Computed values

DFT (r2SCAN) gives InGaO3 (R-3, no. 148) a total magnetic moment of 0.00 μB per formula unit.

DFT (r2SCAN) predicts that CoAl (cobalt aluminide) (P3m1, no. 156) (remark: another spin order may be lower) has a net magnetic moment of 1.35 μB/formula unit.

DFT (r2SCAN) predicts that MnPSe4 (P-1, no. 2) (remark: another spin order may be lower) has a magnetic moment of 2.37 μB/formula unit.

WC gives Hf4Ru3Co (Pmmm) a total magnetic moment of 0.64 μB/formula unit.

DFT (r2SCAN) predicts that ThCoB4 (Cmmm) has a net moment per formula unit of 0.00 μB.

MS1 gives MnIr3 (P4/mmm, no. 123) (remark: not the ground state) a magnetic moment per formula unit of 0.00 μB.

DFT (PBE) predicts that Na8MnAs4 (Fd-3m, no. 227) has a magnetic moment per formula unit of 0.00 μB.

r2SCAN+rVV10 predicts that Rb2SiSeS2 (C2/m, no. 12) has a total spin moment of 0.00 μB per formula unit.

hybrid DFT (HSE06) gives USn (R-3m, no. 166) (remark: doubtful: it relaxed to a cell whose proportions differ from the given one's by over 8%; another spin order may be lower) a total magnetic moment of 2.18 μB/formula unit.

DFT (PBE) gives VGe2Bi (R3m, no. 160) (remark: another spin order may be lower) a magnetic moment per formula unit of 1.45 μB.

r2SCAN+rVV10 gives KNaSnSb2 (I-4m2, no. 119) a magnetic moment per formula unit of 0.00 μB.

r2SCAN+U predicts that MgCrF5 (C2/c) has a net magnetic moment of 3.00 μB/formula unit.

DFT (r2SCAN) gives TiNb7B8S8 (R3m, no. 160) a magnetic moment of 0.00 μB per formula unit.

DFT (r2SCAN) gives Ba2GdNpO6 (Fm-3m, no. 225) a total magnetic moment per formula unit of 0.00 μB.

DFT (r2SCAN) gives Na2BaWO5 (Ama2) a total magnetic moment of 0.00 μB per formula unit.

DFT-LDA gives MnFeHfGe2 (I-4m2, no. 119) (remark: another spin order may be lower) a net moment per formula unit of 3.15 μB.